## Hg3 S4 Se2 Zn3 [P3m1, No. 156]
DFT (PBEsol) results
remark: doubtful: two programs disagree under PBEsol
unit-cell volume: 279.1 Å³
number of atoms in the cell: 12

## Al2 Ga1 Pt3 Y6 [C2, No. 5]
DFT (r2SCAN) results
cell volume V (Z = 2): 557.1 Å³

## InAlSb2 [R3m]
PET-OMAD-S+D3(BJ) (machine-learned potential) results
unit cell volume (hexagonal axes): 367.5 Å³
number of formula units Z: 3

## Ca2 Nb1 O4 [I4/mmm, No. 139]
r2SCAN+rVV10 results
unit cell volume: 187.2 Å³
number of atoms in the cell: 14

## Al1 In1 N2 [P3m1, No. 156]
SevenNet-0 (machine-learned potential) results
conventional cell volume: 105.9 Å³
number of formula units Z: 2

## O8 Si3 Sn1 [Cmmm, No. 65]
DFT (r2SCAN) results
unit-cell volume: 211.1 Å³
number of atoms in the cell: 24

## Hg5 S4 Te1 [I-4m2, No. 119]
DFT (PBEsol) results
cell volume (20 atoms): 544.1 Å³

## Al3 Ge2 Rh1 Sc3 [P-62m, No. 189]
r2SCAN+rVV10 results
cell volume V: 154.9 Å³
number of formula units Z: 1

## I3 Mg3 P1 [Pm, No. 6]
PET-MAD-S 1.6+D3(BJ) (machine-learned potential) results
volume of the unit cell: 233.7 Å³
number of formula units Z: 1

## Ti2Nb6Ru [C2/m]
DFT (r2SCAN) results
unit cell volume (Z = 2): 308.9 Å³

## GaBN2 [P-6m2]
r2SCAN+rVV10 results
volume of the unit cell: 47.57 Å³
number of formula units Z: 1

## ZrMo₂ Laves phase
DFT (PBE) results
cell volume (24 atoms): 441.2 Å³
volume per atom: 18.38 Å³